Ba3ScTa2O9 in P-3m1 was studied in DFT-r2SCAN, where its energy above hull equals 16 meV/atom, its cohesive energy equals 6.82 eV/atom, its states at Fermi level equals 0.21 per eV per atom, its unenhanced Sommerfeld coefficient equals 7.5 mJ/(mol K²), its density equals 7.67 g/cm³ and its formation energy with spin-orbit coupling equals -3.378 eV/atom. MAX-phase Mo2GaC was studied in PBEsol+DMFT, where its electronic heat capacity coefficient γ equals 6.020 mJ/(mol K²). tetragonal titanium nitride (TiN) in I4/mmm was studied in PBEsol+DMFT, where its electronic heat capacity coefficient γ equals 2.348 mJ/(mol K²). When TiN (Fm-3m) is measured, the Sommerfeld coefficient is 2.5 mJ/(mol K²) (low-temperature specific heat). Pd6SnSbTe in I4mm was studied in DFT-r2SCAN, where its energy above hull equals 32 meV/atom, its cohesive energy equals 4.06 eV/atom, its states at Fermi level equals 0.30 per eV per atom, its unenhanced Sommerfeld coefficient equals 6.30 mJ/(mol K²), its density equals 9.89 g/cm³ and its formation energy with spin-orbit coupling equals -0.422 eV/atom.